With r2SCAN, we obtain for rhombohedral Ga2Cu9Sc (space group R-3m, rhombohedral) an unscreened free-carrier plasma energy ħω_p of 5.09 eV, a minimum Drude plasma frequency over polarization directions of 4.87 eV, an energy of the lowest plasmon mode of 13.46 eV, a plasmonic quality factor −ε_1/ε_2 at 633 nm of 0.70, a solar absorptance of an opaque sample of 27 % and a visible light transmittance of a 10 nm film of 25 %.

With r2SCAN+DMFT at 600 K with a fixed double counting, we obtain for orthorhombic VKTe2 (space group Cmcm, orthorhombic) (double counting: fixed, bands: r2scan, kelvin: 600) a spectral weight on magnetic ions normalised to the total at the poorer edge of the DMFT energy gap, assigned 0 if there is no gap or a broad band sets it of 0.00 %.

Calculations on monoclinic Ag2GeRuSiS5 (space group Cc, monoclinic) (treated as non-magnetic) with r2SCAN+rVV10 yield a formation energy per atom of -0.31 eV atom⁻¹.

Calculations on FrTl4F5 (space group C2/m) with r2SCAN yield a shortest Tl–F bond length of 2.53 Å and a shortest Fr–F bond length of 3.04 Å.

Calculations on tetragonal SnMgP2 (space group I-42d, tetragonal) with r2SCAN yield an E_above_hull of 0.0 meV atom⁻¹, a cohesive energy (E_coh) of 3.35 eV atom⁻¹, a density of 3.40 g/cm3 and a ΔE_f with SOC of -0.413 eV atom⁻¹.

With r2SCAN+rVV10 with HSE06 band edges, we obtain for Ca2Ta2O7 (110) on a VFeSb (110) substrate a valence band lineup (film measured from the substrate) of -1.87 eV and a conduction band lineup (film measured from the substrate) of 0.393 eV.

Calculations on cubic InAgRb2F6 (space group Fm-3m, cubic) with B1WC yield a lowest q = 0 optical phonon frequency ν_opt (minus sign if imaginary) of -69.25 cm-1.

With r2SCAN+rVV10, we obtain for triclinic CrO2F4 (space group P-1, triclinic) an EFG V_zz (Cr) of 11.9 ×10²¹ V/m², a Cr quadrupolar asymmetry parameter η_Q of 0.54, a magnitude of the Cr quadrupole coupling constant of 43.2 MHz, a highest-frequency Cr NQR line of 22.6 MHz, an EFG V_zz (O) of 12.9 ×10²¹ V/m² and an O quadrupolar asymmetry parameter η_Q of 0.30.

With r2SCAN, we obtain for a chemically disordered alloy of Cu3Sb0.25As0.75S4 (space group I-42m, tetragonal) an average nearest-neighbor distance d(Sb–S) of 2.41 Å and an average nearest-neighbor distance d(As–S) of 2.27 Å.

Calculations on V_Hf in rhombohedral Hf7Ca2O16 (space group R-3, rhombohedral) (at (0.0, 0.37, 0.89), Wyckoff 18f, defect E_form minimized over allowed chemical potentials) with r2SCAN with HSE06 band edges yield a defect formation energy at the valence band maximum (q = 0) of 5.93 eV, a defect formation energy at the valence band maximum (q = -1) of 7.62 eV, a defect formation energy at the valence band maximum (q = -2) of 9.92 eV and a defect formation energy at the valence band maximum (q = -3) of 10.99 eV.

Calculations on monoclinic ZnCuPt3 (space group C2/c, monoclinic) with r2SCAN yield a volume-specific absorption cross-section σ_abs/V of a small sphere in H₂O (400–700 nm) of 16 μm²/μm³ and a volume-specific absorption cross-section σ_abs/V of a small sphere in H₂O (700–1350 nm) of 4.0 μm²/μm³.

Calculations on free holes in tetragonal Ag2SrBaS2F2 (space group P4mm, tetragonal) with r2SCAN + spin-orbit coupling yield a Seebeck coefficient at 900 K and a carrier concentration of 1e+18 cm⁻³ of 736 μV/K, a Seebeck coefficient at 900 K and a carrier concentration of 1e+19 cm⁻³ of 538 μV/K, a Seebeck coefficient at 900 K and a carrier concentration of 1e+20 cm⁻³ of 340 μV/K and a Seebeck coefficient at 900 K and a carrier concentration of 1e+21 cm⁻³ of 144 μV/K.